DFT results

Compound  Symmetry  Case  Method  Result
NaGdCl₄  #2  Gd-155 Moessbauer spectrometry  r²SCAN+rVV10  isomer shift against a source in SmPd3 (Gd) 0.57 mm/s; quadrupole coupling (Gd) -3.15 mm/s; field gradient Vzz (Gd) -7.16 ×10²¹ V/m²; field gradient's asymmetry (Gd) 0.72
GdRhI  #164  Gd-155 Moessbauer spectrometry  r²SCAN+rVV10  isomer shift against a source in SmPd3 (Gd) 0.37 mm/s; quadrupole coupling (Gd) -2.89 mm/s; field gradient Vzz (Gd) -6.57 ×10²¹ V/m²; field gradient's asymmetry (Gd) 0.01
Rb₂NaGdF₆  #225  Gd-155 Moessbauer spectrometry  r2SCAN  isomer shift against a source in SmPd3 (Gd) 0.52 mm/s; quadrupole coupling (Gd) 0.00 mm/s
GdCoIn5  P4/mmm  155Gd Mössbauer spectrum  r2SCAN  isomer shift against a source in SmPd3 (Gd) 0.64 mm/s; quadrupole coupling (Gd) 0.36 mm/s; field gradient Vzz (Gd) 0.81 ×10²¹ V/m²; field gradient's asymmetry (Gd) 0.68